compound & symmetry & method & result \\
\hline
NiCr₅Nb₆ & Immm & HISS & cell volume V 346.9 Å³; number of formula units Z 2 \\
Mg4STe3 & P3m1 & GAM & cell volume V 257.1 Å³; number of formula units Z 1 \\
V₂Se₅ & Pmmn & rVV10 & cell volume V (Z = 2) 405.3 Å³ \\
Ir₃ScB₂ & P6/mmm & r2SCAN & cell volume V (6 atoms) 77.10 Å³; volume per atom 12.85 Å³ \\
Zn₃CdTe₄ & Amm2 & PBE & cell volume V 494.5 Å³; number of formula units Z 2 \\
ReAgO₄ & P1̄ & r2SCAN & cell volume V 642.2 Å³; number of atoms in the cell 36; volume per atom 17.84 Å³ \\
Mg2MnBr6 & P-31m & r2SCAN+U+rVV10 & cell volume V (Z = 1) 239.6 Å³; volume per atom 26.62 Å³ \\
GaAl6NAs6 & Cm & GFN1-xTB (tight binding) & cell volume V (Z = 2) 562.0 Å³ \\
GaAl₂Zr₆C₃ & C2/m & PET-OMAD-S (machine-learned potential) & cell volume V 402.0 Å³; number of atoms in the cell 24 \\
ThAl3 & P63/mmc & PBEsol & cell volume V (8 atoms) 166.2 Å³ \\
VNbO₅ & Cm & SevenNet-l3i5 (machine-learned potential) & cell volume V (Z = 2) 193.7 Å³ \\
NiZn₃O₄ & Pm3̄m & r2SCAN+U & cell volume V 76.80 Å³; number of atoms in the cell 8 \\